Ba2InSn2 (C2/m) was studied in DFT-r2SCAN, where its ε′(633 nm) equals 10 and its imaginary dielectric function ε2(633 nm) equals 20.
Within r2SCAN+rVV10, the 121Sb Mössbauer effect in Ag4Ba2Bi3Sb (P-4m2) is found to have a δIS (Sb, rel. to InSb) of -1.68 mm/s, an eQV_zz(Sb) of 11.49 mm/s, an antimony electric field gradient (Vzz) of -26.2 ×10²¹ V/m² and a Sb quadrupolar asymmetry parameter ηQ of 0.00.
Within r2SCAN+rVV10 shifted to the HSE06 gap, CsFeS3Y (P2_1/m) is found to have an index of refraction at 589 nm along a principal axis tilted 27° from a of 2.04 and a RI at 589 nm (vibration direction 47° from b) of 2.31.
Within DFT-r2SCAN, HgMoO4 (C2/c) is found to have a F_vib(50 K) of 65 meV per atom, a F_vib(100 K) of 62 meV per atom, a F_vib(200 K) of 49 meV per atom, a F_vib(298 K) of 27 meV per atom, a F_vib(600 K) of -73 meV per atom and a F_vib(1000 K) of -262 meV per atom.
Within DFT-r2SCAN, Y3Rh2Zn9 (Immm) is found to have an average net Bader charge per Y atom of 1.67 e, an average net Bader charge per Rh atom of -1.01 e and an average net Bader charge per Zn atom of -0.33 e.
Within DFT-r2SCAN, GeNi7Pt4 (Cm) is found to have a total spin magnetic moment with spin-orbit coupling of 5.53 μB per formula unit.
an AgCaO4V(0 0 1) slab (Pnma) (outermost layer half a layer of O, subsurface half a layer of O, Ag, V, 2 O, Ca, Ca, 2 O, V, Ag and 2 O, from the bulk band edges) was studied in DFT-r2SCAN, where its VBM depth below vacuum equals 6.54 eV.
A H interstitial in Ba3Nb2O9Zn (P-3m1) was studied in r2SCAN with HSE06 band edges, where its (1+/0) CTL above the VBM equals 3.89 eV and its donor ionization energy (1+/0) equals 0.46 eV.
Within an optimally tuned hybrid (PBE-based, with a spin-orbit correction), Ga2N4Sr3 (Pnna) is found to have an excess of the minimum direct energy gap over Eg as predicted by the optimally tuned hybrid of 0.00 eV.
AsBiO3 (P2_1/c) was studied in DFT-HSE06, where its theoretical Eg equals 3.59 eV.
F6NpRb (R-3) was studied in r2SCAN+U, where its theoretical Eg equals 2.04 eV.
A C–H defect pair (C_O–H_i) in alpha-quartz O2Si was studied in DFT-r2SCAN, where its Eb (C_O[0] + H_i[1+] -> (C_O-H_i)[1+], > 0 is attractive) equals 1.04 eV, its Eb (C_O[1−] + H_i[1+] -> (C_O-H_i)[0], > 0 is attractive) equals 4.52 eV and its Eb (C_O[0] + H_i[1−] -> (C_O-H_i)[1−], > 0 is attractive) equals 4.37 eV.